First-principles data

[r²SCAN] Ti2WC3 (space group P63/mmc): total magnetic moment per atom = 0.00 Bohr magnetons per atom
[r²SCAN] LaCu2GaAl (space group I-4m2): electric field gradient V_zz at Al = -1.88 ×10²¹ V/m², Al quadrupolar asymmetry parameter η_Q = 0.00, magnitude of the Al quadrupole coupling constant = 6.66 MHz, highest nuclear quadrupole resonance frequency of aluminum = 2.00 MHz
[DFT-LDA] MoSi2-type Ti2Pd (space group I4/mmm): density of states within about 0.2 eV of the Fermi energy = 0.665 states/eV per atom, Fermi velocity averaged over the Fermi surface = 4.001 10⁵ m/s
[r²SCAN] Ga8BiAs7 (110) (space group F-43m), Ga4BiAs3-terminated, with Ga beneath, from the bulk band edges: E_vac − E_CBM = 4.48 eV
[r²SCAN] HfNbP (space group Pnma): density = 10.00 g cm⁻³, energy above the lowest-energy combination of other phases = -86 meV/atom, cohesive energy of the solid = 6.52 eV atom⁻¹, N(E_F) = 0.45 per eV per atom
[r²SCAN] Y2RuRhGe2 (space group Pmc21): electric field gradient V_zz at Ru = 6.17 ×10²¹ V/m², Ru quadrupolar asymmetry parameter η_Q = 0.35, magnitude of the Ru quadrupole coupling constant = 68.6 MHz, highest nuclear quadrupole resonance frequency of ruthenium = 20.1 MHz, electric field gradient V_zz at Rh = 3.90 ×10²¹ V/m², Rh quadrupolar asymmetry parameter η_Q = 0.47
[r2SCAN+U] Cs2PbCuF6 (space group I4/mmm): electric field gradient V_zz at Cu = -24.3 ×10²¹ V/m², Cu quadrupolar asymmetry parameter η_Q = 0.00, magnitude of the Cu quadrupole coupling constant = 129 MHz, highest nuclear quadrupole resonance frequency of copper = 64.6 MHz
[r2SCAN+rVV10 and r2SCAN] BaAs2 (space group Pc): Fröhlich coupling constant α for electrons = 0.962, conduction-band polaron binding energy = 13 meV, electron polaron mass = 0.87 m_0, average LO phonon energy = 13 meV
[r2SCAN+rVV10] Mn2GeTe4 olivine: ⟨V_Bader⟩(Mn) = 14.0 Å³, ⟨V_Bader⟩(Ge) = 20.4 Å³, ⟨V_Bader⟩(Te) = 38.0 Å³
[r2SCAN+U] InMoOF2 (space group P4/mmm): n-type DOS effective mass = 0.43 m_0, effective density of states for electrons at T = 300 K = 7.1e+18 cm^-3, energy of the next same-spin conduction band above the lowest conduction band = 1.27 eV, hole effective mass m_h* = 1.2 m_0, density-of-states mass m_d* for holes = 3.8 m_0, effective valence band density of states (300 K) = 1.8e+20 cm^-3
[r²SCAN] Ti10GaSb6 (space group P-31m): cell volume per atom = 18.3 A^3/atom
[r2SCAN+rVV10] C18H16IS8 (space group P-1): width of the photon-energy range with hyperbolic dispersion = 0.25 eV, average interband ε₂ between 800 and 2500 nm = 0.34
[r²SCAN] Y6Ru5Cu (space group Immm): unscreened plasma frequency = 4.83 eV, r.m.s. Fermi speed = 5.70 ×10⁵ m/s, ρλ = 12.8 ×10⁻¹⁶ Ω m², minimum unscreened plasma frequency = 4.78 eV, maximum plasma energy ħω_p = 4.90 eV, ρλ along the most favorable axis = 12.2 ×10⁻¹⁶ Ω m²
[r2SCAN+D3(BJ)] H2HgNCl (space group Pmma): wavenumber of the lowest-lying optical phonon at the Brillouin zone centre (negative if imaginary) = 45.27 cm^-1
[r²SCAN] Rb3MnH5 (space group I4/mcm): Rb RMS displacement per axis at 298 K = 0.171 Å, Mn RMS displacement per axis at 298 K = 0.146 Å, H RMS displacement per axis at 298 K = 0.246 Å
[r²SCAN] Ca3PdAg2 (space group P4/mmm): ε_2 at 0.5 eV excluding the intraband (Drude) term = 32, ε_2 at 0.75 eV excluding the intraband (Drude) term = 16, ε_2 at 1 eV excluding the intraband (Drude) term = 28, ε_2 at 1.25 eV excluding the intraband (Drude) term = 22, ε_2 at 1.5 eV excluding the intraband (Drude) term = 14, ε_2 at 2 eV excluding the intraband (Drude) term = 6.8
[r2SCAN+rVV10] SbAsP2 (space group Cm), at 300 K: median heat-carrier speed in the least thermally conductive direction = 1.4 km s⁻¹, median phonon lifetime (heat-carrying modes, minimum-κ direction) = 42 ps
[r²SCAN] MgCd4O5 (space group I4/m): average net Bader charge per Mg atom = 1.75 e, average net Bader charge per Cd atom = 1.24 e, average net Bader charge per O atom = -1.34 e
[PBEsol+DMFT] RhAg2F8 (100) (space group C2/m), 9.6 Å thick layer: maximum dynamically screened moment of a d shell in the paramagnetic state = 0.904 Bohr magnetons, maximum short-time (τ = 0) d-shell moment = 1.425 Bohr magnetons, quasiparticle mass enhancement = 1.361
[r2SCAN+rVV10 and r2SCAN] Ga2S3 (gallium(III) sulfide) (space group I41md): Fröhlich coupling constant α for holes = 1.54, hole polaron binding energy = 58 meV, hole-polaron mass m_pol = 1.5 m_0, average LO phonon energy = 37 meV
[r2SCAN+rVV10] Mg2CuNiGe2 (space group Ibam): theoretical VBM–CBM gap = 0.00 eV
[v2-sregTM] Rh7Ni2 (space group P-31m): density of states within about 0.2 eV of the Fermi energy = 1.475 states/eV per atom, spin polarization near E_F = 6.60 %, max. atomic spin moment m_s = 0.687 Bohr magnetons
[r²SCAN] Ca2CuIn3 (space group Cm): electric field gradient V_zz at Cu = 2.27 ×10²¹ V/m², Cu quadrupolar asymmetry parameter η_Q = 0.01, magnitude of the Cu quadrupole coupling constant = 12.1 MHz, highest nuclear quadrupole resonance frequency of copper = 6.03 MHz
[r2SCAN shifted to the HSE06 gap] ZnAs2 (space group P21/c): theoretical optical absorption onset relative to E_g = 0.11 eV, optical absorption edge at 10 μm⁻¹ (direct transitions only) = 2.24 eV, coefficient of direct absorption for 589 nm light = 7.7 per μm, ideal solar cell efficiency for a 0.5 μm thick absorber with direct absorption only = 26.7 %
[PET-OMAD-S (machine-learned potential)] AlB3N3As (space group R3m): ΔE_f = -0.55 eV atom⁻¹
[r²SCAN] Na6CoSe4 (space group P63mc): average on-site IFC (Na) = 33 N/m, average on-site IFC (Co) = 114 N/m, average on-site IFC (Se) = 77 N/m
[HSE06+SOC] Cd0.4375Mg0.5625S0.5Se0.5/Zn0.25Cd0.1875Mg0.5625Se interface (substrate: InP(001)): barrier height for electrons going from Cd0.4375Mg0.5625S0.5Se0.5 to Zn0.25Cd0.1875Mg0.5625Se = 0.186 eV, barrier height for holes going from Cd0.4375Mg0.5625S0.5Se0.5 to Zn0.25Cd0.1875Mg0.5625Se = -0.242 eV, theoretical E_g(Cd0.4375Mg0.5625S0.5Se0.5) = 2.753 eV, theoretical E_g(Zn0.25Cd0.1875Mg0.5625Se) = 2.698 eV
[r2SCAN+rVV10] C5H8BF3N2 (space group P21/m): electron occupation of the 2p subshell per nitrogen atom = 3.0, N 2p-band center vs. VBM (occupied states) = -5.63 eV, electron occupation of the 2p subshell per fluorine atom = 5.6, F 2p-band center vs. VBM (occupied states) = -4.45 eV
[r2SCAN+U] Zn2WO4 (space group C2/c): Zn RMS displacement per axis at 298 K = 0.115 Å, W RMS displacement per axis at 298 K = 0.066 Å, O RMS displacement per axis at 298 K = 0.090 Å
[r²SCAN] AcAsO3 (space group P21/m): VB1–VB2 splitting = 0.00 eV
[HSE06+SOC] ordered Mg0.25Hg0.5Cd0.25Te (space group I-42m), holes: Seebeck coefficient at 900 K and a carrier concentration of 1e+18 cm⁻³ = 573 μV K⁻¹, Seebeck coefficient at 900 K and a carrier concentration of 1e+19 cm⁻³ = 420 μV K⁻¹, Seebeck coefficient at 900 K and a carrier concentration of 1e+20 cm⁻³ = 230 μV K⁻¹, Seebeck coefficient at 900 K and a carrier concentration of 1e+21 cm⁻³ = 89 μV K⁻¹
[r²SCAN] K3NaOsO6 (space group R-3c), Mössbauer hyperfine parameters of 189Os: isomer shift δ at the Os site referred to the iridium-189 source = -2.84 mm/s